Calculated properties

Formula  Symmetry  Theory  Remark  Energy relative to the composition-weighted average of Cu<sub>2</sub>STe and Mg<sub>2</sub>STe in their I-42d forms [meV atom⁻¹]
MgCu<sub>3</sub>S<sub>2</sub>Te<sub>2</sub>  C2  DFT-r2SCAN  doubtful: it includes the strain energy of another functional's geometry  54.34